Simulation summary

When Cu3HfSi2 [C2/m, monoclinic] is calculated with DFT-r2SCAN, the volume is 14 Å³ per atom.
When CdCsF6Zn [Imma, orthorhombic] is calculated with DFT-r2SCAN, the magnetic moment is 0.1 μB per atom.
When Zr3Te2Se [R32] is calculated with vdW-DF3-opt2, the lowest optical phonon at the zone centre (negative if imaginary) is 108.3 cm⁻¹.
When the (112) surface plane of Co2Ga4Mn [P4/mmm, tetragonal] is calculated with DFT-r2SCAN, the adsorption energy of whole NH3 in r2SCAN is -0.84 eV.
When OZn2Zr3 [P4132, cubic] is calculated with DFT-r2SCAN, the magnetic moment is 0.1 μB per atom.
We ran DFT-r2SCAN on O5SiTiZn [Cc, monoclinic] and found that its strongest infrared line is 873 cm-1, its strongest infrared line's intensity is 971 km/mol, its total infrared intensity is 9483 km/mol and its highest polar longitudinal frequency is 1067 cm-1.
We ran TM on A15 AlMo3 and found that its density of states within about 0.2 eV of the Fermi level is 0.457 states/eV per atom.
We ran AM05 on layered perovskite Sr2RuO4 [I4/mmm] and found that its bulk modulus is 147 GPa.
When a film of SrPd5(0001) [P6/mmm] on TiSe2(0001) [P-3m1] is calculated with r²SCAN+rVV10, the work of separation is 1.72 J/m², the shortest distance across is 2.48 Å and the contact potential is -1.60 eV.
When a Ta2C(0001) [P-3m1] contact to ThNiSn(110) [F-43m] is calculated with r²SCAN+rVV10 with HSE06 band edges (remark: this method failed a lab check: a barrier's change between two metals on one substrate), the electron barrier is -0.07 eV and the hole barrier is 0.30 eV.
When the (105) surface of Sc3GeSe2 [Immm] is calculated with DFT-r2SCAN, the work function is 3.3 eV.
When a film of Mg2V2O7(001) [P-1] on RbHoS2(11-20) [R-3m] is calculated with r²SCAN+rVV10, the work of separation is 0.828 J/m², the shortest distance across is 2.20 Å and the interface dipole is 0.363 eV.
We ran r²SCAN shifted to the HSE06 gap on AgB2Cd2O6 [P-1, triclinic] and found that its refractive index at long wavelengths is 2.05, its electronic permittivity is 4.19, its refractive index at 589 nm is 2.84, its birefringence at long wavelengths is 0.332, its birefringence at 589 nm is 1.414 and its onset of direct absorption at 1 per μm is 2.08 eV.
When Ca7Ga3N2 [Cmmm] is calculated with Meep, on r²SCAN, the contrast of the mask's dense lines is 95.3 % and the mask's difference in best focus between two pitches is 16.2 nm.
We ran r²SCAN+rVV10 on C8H20BiCuI5N [P-1, triclinic] and found that its quadrupole coupling size (Bi) is 163 MHz, its highest NQR line (Bi) is 26.7 MHz, its field gradient Vzz (Cu) is -1.47 ×10²¹ V/m², its field gradient's asymmetry (Cu) is 0.58, its quadrupole coupling size (Cu) is 7.81 MHz and its highest NQR line (Cu) is 4.12 MHz.
When CaMgP2Pt2 [Pmc21, orthorhombic] is calculated with DFT-r2SCAN, the mean Bader charge (Ca) is 1.44 e, the mean Bader charge (Mg) is 1.67 e, the mean Bader charge (Pt) is -0.88 e and the mean Bader charge (P) is -0.67 e.
When BaPdH2Cl8 [P-1] is calculated with r²SCAN+rVV10, the electrons per atom (filled shells, Ba 5p) is 6.0, the band centre from the valence band top (filled shells, Ba 5p) is -11.37 eV, the electrons per atom (filled shells, Pd 4d) is 8.2, the band centre from the valence band top (filled shells, Pd 4d) is -3.66 eV, the electrons per atom (filled shells, H 1s) is 0.5 and the band centre from the valence band top (filled shells, H 1s) is -5.61 eV.
When Fr4CmO4 [C2/m, monoclinic] is calculated with r²SCAN+rVV10, the mean Bader charge (Fr) is 0.77 e, the mean Bader charge (Cm) is 2.20 e and the mean Bader charge (O) is -1.32 e.
We ran DFT-HSE06 on O8SiSn6 [F-43m, cubic] and found that its formation energy is -1.5 eV per atom.
When the (100) surface plane of Ba8O24Ti7Zr [I4mm, tetragonal] (ZrTi7O16 termination above Ba8O8, from the bulk band edges) is calculated with DFT-r2SCAN, the surface ionization energy is 6.6 eV.
When SrPd5 [P6/mmm] is calculated with r²SCAN with the coupling to phonons, the Sommerfeld coefficient γ in r2SCAN, with any correction for spin-orbit coupling is 16.94 mJ/(mol K²).
When a (10-10)-oriented film of NbNi2TiZn2 (~15 Å thick, outermost Ni replaced by Co) is calculated with DFT-r2SCAN, the density of states within about 0.2 eV of the Fermi level is 0.615 states/eV per atom, the spin polarisation near the Fermi level is -3.44 % and the largest spin moment on one atom is 1.611 μB.
We ran DFT-r2SCAN on Ba4IrGa3 [Pmm2] and found that its resistivity times mean free path along worst axis is 61.5 ×10⁻¹⁶ Ω m².
When BaCN2 (barium cyanamide) [R-3m, rhombohedral] (biaxial ε∥ = -1%, (0001) plane) is calculated with PET-OMat-S (machine-learned potential), the energy relative to the unstrained cell is 0.845 meV/atom and the mean in-plane stress, positive in tension is -0.704 GPa.
When Be in place of Ga at the interface of Pt(001) on GaN(0001) (0.71×10¹⁴ per cm²) is calculated with DFT-r2SCAN (remark: the reference site may not be converged; an idealized interface; this method failed its lab check on Si and Ge), the segregation energy (from the interior of GaN) is -0.32 eV.
We ran r²SCAN shifted to the HSE06 gap on BO8PPb4 [P21/c, monoclinic] and found that its refractive index at long wavelengths is 2.10, its electronic permittivity is 4.42, its refractive index at 589 nm is 2.17, its birefringence at long wavelengths is 0.048, its birefringence at 589 nm is 0.064 and its Abbe number is 22.
When N3Sc2Y [P21/m, monoclinic] is calculated with DFT-r2SCAN, the hole mass (harmonic mean over directions) is 0.360 m_e, the shear modulus (Hill average) is 146.0 GPa, the Young's modulus (Hill average) is 349.4 GPa, the Poisson's ratio (Hill average) is 0.197 and the longitudinal speed of sound in a polycrystal is 8.907 km/s.
We ran DFT-r2SCAN on CaPtCu [Imma] and found that its shear modulus is 48.1 GPa, its Young's modulus is 126 GPa, its Poisson ratio is 0.31, its density is 9.47 g/cm³, its hydrostatic bulk modulus is 112 GPa and its universal anisotropy index is 0.37.
We ran DFT-PBEsol on Mg2Ti2Pt3 [I4/mmm] and found that its formation energy is -0.7 eV per atom.
When Cl6NiPu [C2/m, monoclinic] is calculated with r²SCAN+U+rVV10, the electron mass within layers is 19 m_e, the electron density of states mass is 17 m_e, the effective density of conduction states at 300 K is 1.8e+21 per cm³, the distance to the next conduction band of its spin is 0.24 eV, the hole mass is 3.2 m_e and the hole mass within layers is 2.7 m_e.
We ran DFT-r2SCAN on Ir2MnTi3 [P4/mmm, tetragonal] and found that its mean interband ε2 from 800 to 2500 nm is 25.
We ran DFT-r2SCAN on CoS4Ti2 [C2/m, monoclinic] and found that its density is 4.12 g/cm³, its energy above competing phases is -4 meV/atom, its cohesive energy is 5.04 eV/atom and its states at Fermi level is 0.38 per eV per atom.